DFT results

We ran r2SCAN on Ti3Ir2CuGaAl2 (space group Amm2) and found that its nearest-neighbour bond length d(Cu–Al) is 2.47 Å, its nearest-neighbour bond length d(Cu–Ga) is 2.48 Å, its nearest-neighbour bond length d(Ir–Al) is 2.61 Å and its nearest-neighbour bond length d(Ti–Ir) is 2.67 Å.

We ran r2SCAN on Sc5Rh2 (space group C2/c) and found that its 3d-projected local density of states at the Fermi level per eV per scandium atom is 1.08 and its 4d-projected local density of states at the Fermi level per eV per rhodium atom is 0.18.

We ran r²SCAN+rVV10 on CuAlTe2 (copper aluminum telluride) (space group Pm) and found that its hole density-of-states effective mass is 0.90 m_e, its VB effective density of states at 300 K is 2.1e+19 cm⁻³ and its energy separation ΔE to the next valence band is 0.04 eV.

When amorphous Si70Ge30 oxide is calculated with r2SCAN (remark: a learned potential made the glass), the low-frequency dielectric constant is 4.356.

When Fd-3m NdMg2(100) on P42/mnm FeGa3(001) is calculated with r²SCAN+rVV10 with HSE06 band edges (remark: this method failed a lab check: a barrier's change between two metals on one substrate; 4f levels left out), the electron injection barrier is 0.59 eV and the hole injection barrier is 0.33 eV.

We ran r²SCAN+rVV10 on tetragonal YSi2(001)/CuInO2(11-20) and found that its minimum interfacial distance is 1.67 Å and its potential step due to the interface dipole is 0.93 eV.

We ran PET-OMAD-S (machine-learned potential) on In3Ga3As2Bi4 (space group Pmm2) (remark: metallic, and in good metals electrons carry most of the heat; the lattice part leaves out scattering by electrons, so may be too high) and found that its minimum optical phonon frequency ω_min at the Γ point (imaginary modes negative) is 22.38 cm^-1, its average κ_L at 300 K is 1.682 W/(m K) and its isotopically pure lattice thermal conductivity κ_pure at 300 K, averaged over x, y and z is 1.685 W/(m K).

When TaSe2 (tantalum selenide) (space group C2/m) is calculated with r²SCAN+rVV10, the b-axis hole effective mass is 0.52 m_e, the hole effective mass at 8° from the normal to the bc plane is 0.69 m_e and the m_h at 8° to [001] is 5.2 m_e.

We ran r2SCAN on BaCa4Mg (space group Pmma) and found that its ρ × λ (worst axis) is 70.8 ×10⁻¹⁶ Ω m² and its transport spin polarization is -21 %.

When the Zr-Ag compound Zr7Ag (space group Fm-3m) is calculated with r2SCAN, the unscreened Drude plasma frequency ħω_p is 4.34 eV, the lowest plasmon energy is 15.85 eV, the −ε_1/ε_2 at 633 nm is 0.75, the solar absorptance α_s (opaque) is 32 %, the luminous transmittance of a 10 nm thick film is 28 % and the interband ε_2 averaged over 800–2500 nm is 54.

When Sc3RuCu2 (space group P4/mmm) is calculated with r2SCAN, the Bader partial charge averaged over Sc sites is 1.49 e, the Bader partial charge averaged over Ru sites is -1.76 e and the Bader partial charge averaged over Cu sites is -1.35 e.

We ran r2SCAN on the Ir-Ni-Cu-Al compound IrNi3Cu3Al (space group R3m) and found that its atomic volume is 11.7 Å^3/atom.